{"formula": "Cs₃Sr₂CaF₉", "sg": "P3̄m1", "xc": "r²SCAN", "ΔE_hull [meV per atom]": 13, "E_coh [eV/atom]": 4.74, "volumetric mass density [g/cc]": 4.25}
{"formula": "RbTl2LaI6", "sg": "R3", "xc": "r2SCAN+rVV10", "ΔE_hull [meV per atom]": 77, "E_coh [eV/atom]": 3.14, "volumetric mass density [g/cc]": 4.79, "DFT+SOC formation energy [eV/atom]": -1.246}
{"formula": "KSrPuBr₆", "sg": "P3̄1c", "xc": "r2SCAN+U", "ΔE_hull [meV per atom]": 20, "volumetric mass density [g/cc]": 3.96}
{"formula": "Cd₂PdPuO₆", "sg": "C2/m", "xc": "r²SCAN", "ΔE_hull [meV per atom]": 84, "E_coh [eV/atom]": 4.33, "volumetric mass density [g/cc]": 8.01, "DFT+SOC formation energy [eV/atom]": -1.722}